DFT results

Calculations on K₂Sn₂O₃ [I2₁3] with r²SCAN yield an electron occupation of the 2p subshell per oxygen atom of 5.1 and an occupied O 2p band center relative to the valence band maximum of -3.68 eV. With HSE06 with spin–orbit coupling, we obtain for Cu₂WTe₄ [I-42m] a Seebeck coefficient along a at zero doping and T = 600 K of 577 μV/K, a Seebeck coefficient along a at zero doping and T = 900 K of 411 μV/K, a Seebeck tensor component Scc at 600 K without doping of -106 μV/K and a Seebeck tensor component Scc at 900 K without doping of -130 μV/K. With r²SCAN, we obtain for potassium metaarsenate [P2₁2₁2₁] a calculated smallest direct gap of 4.24 eV. Calculations on Cs₂BaPtO₄ [I-4m2] with MACE-MPA-0 (machine-learned potential) yield a minimum optical phonon frequency ω_min at the Γ point (imaginary modes negative) of -105.8 cm⁻¹. Calculations on Y₂ScCu₄Si₄ [Immm] with r²SCAN yield a principal EFG component Vzz at the Cu site of -2.44 ×10²¹ V/m², an EFG asymmetry parameter η at the Cu site of 0.58, an absolute value of the nuclear quadrupole coupling constant of copper of 13.0 MHz and a frequency of the uppermost Cu NQR line of 6.85 MHz. With r²SCAN with spin–orbit coupling, we obtain for hole transport in triclinic hilgardite (Ca₂B₅O₉Cl·H₂O) [P1] a peak relaxation-time-normalized power factor at 300 K of 11 ×10¹⁰ W/(m K² s), a peak relaxation-time-normalized power factor at 600 K of 13 ×10¹⁰ W/(m K² s) and a peak relaxation-time-normalized power factor at 900 K of 11 ×10¹⁰ W/(m K² s). Calculations on K₃SmTb₂Te₆ [C2/m] with HSE06 (remark: 4f levels left out) yield a calculated smallest direct gap of 2.54 eV, a calculated Eg (with SOC) of 1.58 eV and a calculated lowest direct bandgap including spin-orbit interaction of 2.41 eV. Calculations on SrY₂F₈ [C2] with HSE06 yield a calculated widest band gap in the vicinity of the Fermi level of 8.891 eV and a calculated gap between the highest occupied and lowest unoccupied levels of 8.891 eV.